wurtzite GaN (P63mc), Ca on Ga's site next to Ca on Ga's site
functional: HSE06
remark: the host may rearrange around Ca_Ga–Ca_Ga(+1)
E_bind for Ca_Ga^× + Ca_Ga^• → (Ca_Ga-Ca_Ga)^• (energy released on pairing): 0.71 eV

3C-carborundum (#216), boron-on-carbon substitution complexed with a silicon-site vacancy
functional: HSE06
remark: B_C–v_Si(+1) can rearrange into a lower defect; v_Si(+1) can rearrange into a lower defect; v_Si can rearrange into a lower defect
E_bind for p-type limit, E_F = E_v (energy released on pairing): 1.80 eV

beta-trisilicon tetranitride, carbon-on-silicon substitution complexed with an oxygen-on-nitrogen substitution
functional: r2SCAN
remark: C_Si–O_N(-7) can rearrange into a lower defect; the host may rearrange around C_Si–O_N(-7); C_Si–O_N(-7) may not be converged; some electrons of C_Si–O_N(-7) may be the host's own; C_Si(-4) can rearrange into a lower defect; some electrons of C_Si(-4) may be the host's own; C_Si(-4) may not be converged; the host may rearrange around O_N(-3); some electrons of O_N(-3) may be the host's own
E_bind for C_Si′′′′ + O_N′′′ → (C_Si-O_N)′′′′′′′ (energy released on pairing): 0.61 eV

low quartz (silicon(IV) oxide), carbon-on-oxygen substitution complexed with a magnesium-on-silicon substitution
functional: HSE06
remark: the host may rearrange around Mg_Si(0)
E_bind for C_O^× + Mg_Si^× → (C_O-Mg_Si)^× (energy released on pairing): 5.00 eV